{"compound": "AuNb3C2", "space_group": "#194", "method": "r²SCAN", "N_4d(EF) of Nb in states/(eV·Nb atom)": 0.59, "N_5d(EF) of Au in states/(eV·Au atom)": 0.21, "N_2p(EF) of C in states/(eV·C atom)": 0.093}
{"compound": "Rh2CaSiP", "space_group": "#107", "method": "r²SCAN", "N_3d(EF) of Ca in states/(eV·Ca atom)": 0.32, "N_4d(EF) of Rh in states/(eV·Rh atom)": 0.74, "N_3p(EF) of Si in states/(eV·Si atom)": 0.25, "N_3p(EF) of P in states/(eV·P atom)": 0.43}
{"compound": "Fe2ScLaGe2C", "space_group": "#8", "method": "r²SCAN", "N_2p(EF) of C in states/(eV·C atom)": 0.041}
{"compound": "CrNi2Ir2", "space_group": "Immm", "method": "r²SCAN", "N_3d(EF) of Cr in states/(eV·Cr atom)": 0.78, "N_3d(EF) of Ni in states/(eV·Ni atom)": 1.35, "N_5d(EF) of Ir in states/(eV·Ir atom)": 1.01}
{"compound": "CuSi2P3", "space_group": "#44", "method": "r²SCAN", "N_3d(EF) of Cu in states/(eV·Cu atom)": 0.038, "N_3p(EF) of Si in states/(eV·Si atom)": 0.027, "N_3p(EF) of P in states/(eV·P atom)": 0.048}
{"compound": "Ir3Co2", "space_group": "#166", "method": "r²SCAN", "N_3d(EF) of Co in states/(eV·Co atom)": 1.13, "N_5d(EF) of Ir in states/(eV·Ir atom)": 0.77}
{"compound": "VSc6O12", "space_group": "#148", "method": "r²SCAN", "N_3d(EF) of Sc in states/(eV·Sc atom)": 0.048, "N_3d(EF) of V in states/(eV·V atom)": 0.050, "N_2p(EF) of O in states/(eV·O atom)": 0.64}
{"compound": "Mg2Ir3Zn3", "space_group": "Amm2", "method": "r²SCAN", "N_5d(EF) of Ir in states/(eV·Ir atom)": 0.85, "N_3d(EF) of Zn in states/(eV·Zn atom)": 0.021}
{"compound": "PtTaS5", "space_group": "#63", "method": "r²SCAN+rVV10", "N_5d(EF) of Pt in states/(eV·Pt atom)": 0.11, "N_5d(EF) of Ta in states/(eV·Ta atom)": 0.020, "N_3p(EF) of S in states/(eV·S atom)": 0.22}
{"compound": "La3Si5", "space_group": "#63", "method": "r²SCAN", "N_5d(EF) of La in states/(eV·La atom)": 0.62, "N_4f(EF) of La in states/(eV·La atom)": 0.17, "N_3p(EF) of Si in states/(eV·Si atom)": 0.29}
{"compound": "GaCoPu", "space_group": "#189", "method": "r²SCAN", "N_6d(EF) of Pu in states/(eV·Pu atom)": 0.44, "N_5f(EF) of Pu in states/(eV·Pu atom)": 1.52, "N_3d(EF) of Co in states/(eV·Co atom)": 0.79, "N_4s(EF) of Ga in states/(eV·Ga atom)": 0.025, "N_4p(EF) of Ga in states/(eV·Ga atom)": 0.29}
{"compound": "DyTl", "space_group": "Pm-3m", "method": "r²SCAN", "N_5d(EF) of Dy in states/(eV·Dy atom)": 1.00, "N_6s(EF) of Tl in states/(eV·Tl atom)": 0.057, "N_6p(EF) of Tl in states/(eV·Tl atom)": 0.26}
{"compound": "Ba3Rh2Sn4", "space_group": "C2/m", "method": "r²SCAN", "N_5d(EF) of Ba in states/(eV·Ba atom)": 0.54, "N_4d(EF) of Rh in states/(eV·Rh atom)": 0.55, "N_5s(EF) of Sn in states/(eV·Sn atom)": 0.044, "N_5p(EF) of Sn in states/(eV·Sn atom)": 0.42}
{"compound": "AmRa2B6O12", "space_group": "#148", "method": "r²SCAN", "N_6d(EF) of Ra in states/(eV·Ra atom)": 0.003, "N_6d(EF) of Am in states/(eV·Am atom)": 0.00, "N_5f(EF) of Am in states/(eV·Am atom)": 0.89, "N_2p(EF) of B in states/(eV·B atom)": 0.003, "N_2p(EF) of O in states/(eV·O atom)": 0.002}
{"compound": "Re2Hf", "space_group": "#194", "method": "r²SCAN", "N_5d(EF) of Hf in states/(eV·Hf atom)": 0.48, "N_5d(EF) of Re in states/(eV·Re atom)": 0.68}
{"compound": "IrPtTe3", "space_group": "#166", "method": "r²SCAN+rVV10", "N_5d(EF) of Pt in states/(eV·Pt atom)": 0.23, "N_5d(EF) of Ir in states/(eV·Ir atom)": 0.46, "N_5s(EF) of Te in states/(eV·Te atom)": 0.018, "N_5p(EF) of Te in states/(eV·Te atom)": 0.58}
{"compound": "Ni6YGe4", "space_group": "#187", "method": "r²SCAN", "N_4d(EF) of Y in states/(eV·Y atom)": 0.72, "N_3d(EF) of Ni in states/(eV·Ni atom)": 0.63, "N_4s(EF) of Ge in states/(eV·Ge atom)": 0.034, "N_4p(EF) of Ge in states/(eV·Ge atom)": 0.33}
{"compound": "In3Nb4Hf2C3", "space_group": "#15", "method": "r²SCAN", "N_5d(EF) of Hf in states/(eV·Hf atom)": 0.35, "N_4d(EF) of Nb in states/(eV·Nb atom)": 0.60, "N_5s(EF) of In in states/(eV·In atom)": 0.010, "N_5p(EF) of In in states/(eV·In atom)": 0.14, "N_2p(EF) of C in states/(eV·C atom)": 0.061}
{"compound": "Au8Cu2Mg", "space_group": "#12", "method": "r²SCAN", "N_3d(EF) of Cu in states/(eV·Cu atom)": 0.12, "N_5d(EF) of Au in states/(eV·Au atom)": 0.076}
{"compound": "Zn2PdRh", "space_group": "#123", "method": "r²SCAN", "N_4d(EF) of Rh in states/(eV·Rh atom)": 0.39, "N_4d(EF) of Pd in states/(eV·Pd atom)": 0.12, "N_3d(EF) of Zn in states/(eV·Zn atom)": 0.010}
{"compound": "Zn7Ag3", "space_group": "#12", "method": "r²SCAN", "N_4d(EF) of Ag in states/(eV·Ag atom)": 0.034, "N_3d(EF) of Zn in states/(eV·Zn atom)": 0.004}
{"compound": "InY4Se3", "space_group": "#65", "method": "r²SCAN+rVV10", "N_5s(EF) of In in states/(eV·In atom)": 0.004, "N_5p(EF) of In in states/(eV·In atom)": 0.38, "N_4d(EF) of Y in states/(eV·Y atom)": 0.58, "N_4p(EF) of Se in states/(eV·Se atom)": 0.067}
{"compound": "Zn5Cu6Ge", "space_group": "#10", "method": "r²SCAN", "N_3d(EF) of Cu in states/(eV·Cu atom)": 0.074, "N_3d(EF) of Zn in states/(eV·Zn atom)": 0.007, "N_4s(EF) of Ge in states/(eV·Ge atom)": 0.075, "N_4p(EF) of Ge in states/(eV·Ge atom)": 0.33}
{"compound": "Pt2Ge3", "space_group": "#11", "method": "r²SCAN", "N_5d(EF) of Pt in states/(eV·Pt atom)": 0.19, "N_4s(EF) of Ge in states/(eV·Ge atom)": 0.049, "N_4p(EF) of Ge in states/(eV·Ge atom)": 0.33}
{"compound": "B1 AgF", "method": "r²SCAN", "N_4d(EF) of Ag in states/(eV·Ag atom)": 0.078, "N_2p(EF) of F in states/(eV·F atom)": 0.031}
{"compound": "Pt2HfSc2", "space_group": "#127", "method": "r²SCAN", "N_3d(EF) of Sc in states/(eV·Sc atom)": 0.92, "N_5d(EF) of Hf in states/(eV·Hf atom)": 1.36, "N_5d(EF) of Pt in states/(eV·Pt atom)": 0.17}
{"compound": "Sn2Ba6NS", "space_group": "#225", "method": "r²SCAN+rVV10", "N_5d(EF) of Ba in states/(eV·Ba atom)": 0.43, "N_5s(EF) of Sn in states/(eV·Sn atom)": 0.007, "N_5p(EF) of Sn in states/(eV·Sn atom)": 2.42, "N_2p(EF) of N in states/(eV·N atom)": 0.012, "N_3p(EF) of S in states/(eV·S atom)": 0.010}
{"compound": "BaRhIrZn", "space_group": "R3m", "method": "r²SCAN", "N_5d(EF) of Ba in states/(eV·Ba atom)": 0.15, "N_4d(EF) of Rh in states/(eV·Rh atom)": 1.27, "N_5d(EF) of Ir in states/(eV·Ir atom)": 1.28, "N_3d(EF) of Zn in states/(eV·Zn atom)": 0.016}
{"compound": "FrEuMnSe3", "space_group": "Cmcm", "method": "r²SCAN+rVV10", "N_5d(EF) of Eu in states/(eV·Eu atom)": 0.056, "N_4f(EF) of Eu in states/(eV·Eu atom)": 1.89, "N_3d(EF) of Mn in states/(eV·Mn atom)": 0.24, "N_4p(EF) of Se in states/(eV·Se atom)": 0.44}
{"compound": "ordered Ta0.5Nb0.5NiB", "space_group": "#38", "method": "r²SCAN", "N_5d(EF) of Ta in states/(eV·Ta atom)": 0.43, "N_4d(EF) of Nb in states/(eV·Nb atom)": 0.55, "N_3d(EF) of Ni in states/(eV·Ni atom)": 0.48, "N_2p(EF) of B in states/(eV·B atom)": 0.057}
{"compound": "Au5AgSr6", "space_group": "#65", "method": "r²SCAN", "N_4d(EF) of Sr in states/(eV·Sr atom)": 0.91, "N_4d(EF) of Ag in states/(eV·Ag atom)": 0.033, "N_5d(EF) of Au in states/(eV·Au atom)": 0.052}
{"compound": "PdCs5As2", "space_group": "#194", "method": "r²SCAN+rVV10", "N_4d(EF) of Pd in states/(eV·Pd atom)": 1.15, "N_4s(EF) of As in states/(eV·As atom)": 0.005, "N_4p(EF) of As in states/(eV·As atom)": 1.35}